DFT results

formula, symmetry, system, experimental value, functional, remark, result
Zr2HS3Cl3, "Cm, No. 8", -, -, r2SCAN, -, atomic volume 25.3 Å³ per atom
SmRh2Si2, I4/mmm, -, -, PBE, 4f moments left out, magnetic moment 0.00 μB per atom
NiZnSe2, "R-3m, No. 166", -, -, r2SCAN, -, "near-Fermi-level density of states (DOS, window half-width ≈ 0.2 eV) 0.657 states/eV per atom; Fermi velocity averaged over the Fermi surface 4.803 10⁵ m/s"
SbF3, "P63, No. 173", -, SbF3 (Ama2): formation enthalpy = -217.2 kcal/mol (298 K), r2SCAN+rVV10, -, heat of formation -2.47 eV per atom
ZnSb2O6, P42/mnm, -, -, PBE, -, heat of formation -1.36 eV per atom
TiSi, -, "(100) surface slab, thickness ~10 Å, Al replacing the outermost Si atoms", -, PBE, -, "near-Fermi-level density of states (DOS, window half-width ≈ 0.2 eV) 0.687 states/eV per atom"
α-Ti, -, "(0001) biaxial strain, ε = -3.6%", -, spline MEAM (force field), without LO-TO splitting, highest Γ-point phonon frequency 202 cm⁻¹
Pt2Pd2GeSi3, "Pm, No. 6", -, -, PBE, -, heat of formation -0.54 eV per atom